DFT results

Compound, Space group, Method, Photoluminescence (PL) emission energy of divalent manganese from r2SCAN with a Hubbard U correction [eV]
calcium stannate, "R-3, No. 148", "r2SCAN+U, scaled to measurement", 2.23